Simulation summary

According to r2SCAN + spin-orbit coupling, conduction-band electrons in BaO<sub>8</sub>Se<sub>2</sub>Zn (space group R-3) has a Seebeck coefficient at 900 K and a carrier concentration of 1e+18 cm⁻³ of -551 uV/K, a Seebeck coefficient at 900 K and a carrier concentration of 1e+19 cm⁻³ of -354 uV/K and a Seebeck coefficient at 900 K and a carrier concentration of 1e+20 cm⁻³ of -170 uV/K.
According to r2SCAN + spin-orbit coupling, mobile holes (h⁺) in BaCuF<sub>6</sub>Ga (space group C2) (remark: The holes are so heavy that they may hop rather than move in bands, which the calculation assumes) has a Seebeck coefficient at 900 K and a carrier concentration of 1e+18 cm⁻³ of 812 uV/K, a Seebeck coefficient at 900 K and a carrier concentration of 1e+19 cm⁻³ of 620 uV/K, a Seebeck coefficient at 900 K and a carrier concentration of 1e+20 cm⁻³ of 421 uV/K and a Seebeck coefficient at 900 K and a carrier concentration of 1e+21 cm⁻³ of 217 uV/K.
At the HSE06 + spin-orbit coupling level, mobile holes (h⁺) in S<sub>4</sub>SiSn<sub>2</sub> (space group P2<sub>1</sub>/c) shows a Seebeck coefficient at 900 K and a carrier concentration of 1e+18 cm⁻³ of 733 uV/K, a Seebeck coefficient at 900 K and a carrier concentration of 1e+19 cm⁻³ of 534 uV/K, a Seebeck coefficient at 900 K and a carrier concentration of 1e+20 cm⁻³ of 337 uV/K and a Seebeck coefficient at 900 K and a carrier concentration of 1e+21 cm⁻³ of 142 uV/K.
At the r2SCAN + spin-orbit coupling level, mobile holes (h⁺) in CaCu<sub>2</sub>O<sub>4</sub> (space group Pmna) (remark: The undoped crystal's own electrons and holes change the coefficient by 10 μV/K or more up to 10¹⁹ per cm³ at 900 K, and the second set's often at heavier doping and lower temperature too. Those values, of which some even have their sign reversed, hang on the gap, and on giving electrons and holes the same relaxation time. r2SCAN usually makes a gap too narrow) shows a Seebeck coefficient at 900 K and a carrier concentration of 1e+18 cm⁻³ of -110 uV/K, a Seebeck coefficient at 900 K and a carrier concentration of 1e+19 cm⁻³ of 590 uV/K, a Seebeck coefficient at 900 K and a carrier concentration of 1e+20 cm⁻³ of 457 uV/K and a Seebeck coefficient at 900 K and a carrier concentration of 1e+21 cm⁻³ of 262 uV/K.
According to HSE06 + spin-orbit coupling, conduction-band electrons in Mo<sub>2</sub>S<sub>4</sub>Se<sub>2</sub>W (space group P3m1) has a Seebeck coefficient at 900 K and a carrier concentration of 1e+18 cm⁻³ of -572 uV/K, a Seebeck coefficient at 900 K and a carrier concentration of 1e+19 cm⁻³ of -395 uV/K, a Seebeck coefficient at 900 K and a carrier concentration of 1e+20 cm⁻³ of -202 uV/K and a Seebeck coefficient at 900 K and a carrier concentration of 1e+21 cm⁻³ of -93 uV/K.
At the r2SCAN + spin-orbit coupling level, conduction-band electrons in O<sub>2</sub>STb<sub>2</sub> (space group P-3m1) shows a Seebeck coefficient at 900 K and a carrier concentration of 1e+18 cm⁻³ of -647 uV/K, a Seebeck coefficient at 900 K and a carrier concentration of 1e+19 cm⁻³ of -450 uV/K, a Seebeck coefficient at 900 K and a carrier concentration of 1e+20 cm⁻³ of -257 uV/K and a Seebeck coefficient at 900 K and a carrier concentration of 1e+21 cm⁻³ of -106 uV/K.
At the HSE06 + spin-orbit coupling level, conduction-band electrons in Ba<sub>4</sub>SeTe<sub>3</sub> (space group Cmmm) shows a Seebeck coefficient at 900 K and a carrier concentration of 1e+18 cm⁻³ of -631 uV/K, a Seebeck coefficient at 900 K and a carrier concentration of 1e+19 cm⁻³ of -434 uV/K, a Seebeck coefficient at 900 K and a carrier concentration of 1e+20 cm⁻³ of -241 uV/K and a Seebeck coefficient at 900 K and a carrier concentration of 1e+21 cm⁻³ of -86 uV/K.
According to r2SCAN + spin-orbit coupling, mobile holes (h⁺) in C<sub>14</sub>H<sub>12</sub>CdN<sub>8</sub>S<sub>2</sub> (space group P-1) (remark: The holes are so heavy that they may hop rather than move in bands, which the calculation assumes) has a Seebeck coefficient at 900 K and a carrier concentration of 1e+18 cm⁻³ of 877 uV/K, a Seebeck coefficient at 900 K and a carrier concentration of 1e+19 cm⁻³ of 678 uV/K, a Seebeck coefficient at 900 K and a carrier concentration of 1e+20 cm⁻³ of 482 uV/K and a Seebeck coefficient at 900 K and a carrier concentration of 1e+21 cm⁻³ of 298 uV/K.
According to HSE06 + spin-orbit coupling, holes in BiIn3S4 (space group Cc) has a Seebeck coefficient at 900 K and a carrier concentration of 1e+18 cm⁻³ of 480 uV/K, a Seebeck coefficient at 900 K and a carrier concentration of 1e+19 cm⁻³ of 508 uV/K, a Seebeck coefficient at 900 K and a carrier concentration of 1e+20 cm⁻³ of 314 uV/K and a Seebeck coefficient at 900 K and a carrier concentration of 1e+21 cm⁻³ of 121 uV/K.
At the HSE06 + spin-orbit coupling level, mobile holes (h⁺) in B<sub>2</sub>O<sub>8</sub>Si<sub>2</sub>Sr (space group Pnma) (remark: The holes are so heavy that they may hop rather than move in bands, which the calculation assumes) shows a Seebeck coefficient at 900 K and a carrier concentration of 1e+18 cm⁻³ of 875 uV/K, a Seebeck coefficient at 900 K and a carrier concentration of 1e+19 cm⁻³ of 677 uV/K, a Seebeck coefficient at 900 K and a carrier concentration of 1e+20 cm⁻³ of 478 uV/K and a Seebeck coefficient at 900 K and a carrier concentration of 1e+21 cm⁻³ of 278 uV/K.
According to HSE06 + spin-orbit coupling, holes in Sc2O2S (space group P-3m1) has a Seebeck coefficient at 900 K and a carrier concentration of 1e+18 cm⁻³ of 718 uV/K, a Seebeck coefficient at 900 K and a carrier concentration of 1e+19 cm⁻³ of 520 uV/K, a Seebeck coefficient at 900 K and a carrier concentration of 1e+20 cm⁻³ of 323 uV/K and a Seebeck coefficient at 900 K and a carrier concentration of 1e+21 cm⁻³ of 132 uV/K.
At the r2SCAN + spin-orbit coupling level, conduction-band electrons in Ca<sub>2</sub>O<sub>4</sub>Ti (space group I4/mmm) shows a Seebeck coefficient at 900 K and a carrier concentration of 1e+18 cm⁻³ of -641 uV/K, a Seebeck coefficient at 900 K and a carrier concentration of 1e+19 cm⁻³ of -443 uV/K, a Seebeck coefficient at 900 K and a carrier concentration of 1e+20 cm⁻³ of -245 uV/K and a Seebeck coefficient at 900 K and a carrier concentration of 1e+21 cm⁻³ of -65 uV/K.